r2SCAN gives Rb₂HgCdF₆ (I4/m, tetragonal) a cell volume V of 353.4 Å³ and a number of formula units Z of 2.
r2SCAN+rVV10 predicts that MgTi₂CN₂ (P3̄m1, trigonal) has a unit cell volume of 59.22 Å³ and a number of atoms in the cell of 6.
PBEsol predicts that HgSe2 (Pa-3) has a volume of the conventional unit cell of 302.0 Å³, a number of atoms in the cell of 12 and a volume per atom of 25.17 Å³.
r2SCAN+rVV10 predicts that Sn₆SiO₈ (F4̄3m, cubic) has a volume of the unit cell (Z = 4) of 1087 Å³.
PBE gives Ti₂O₃ (P3̄m1, trigonal) a cell volume (5 atoms) of 58.82 Å³.
PBEsol gives Ga₃PSb₂ (P3m1, trigonal) a volume of the unit cell (Z = 1) of 153.9 Å³.
rev-vdW-DF2 gives InB3N2P2 (Pmm2) a unit cell volume of 112.8 Å³ and a number of atoms in the cell of 8.
HSE06 predicts that Na₂TiO₃ (C2/c, monoclinic) has a unit-cell volume of 320.4 Å³, a number of formula units Z of 4 and a volume per atom of 13.35 Å³.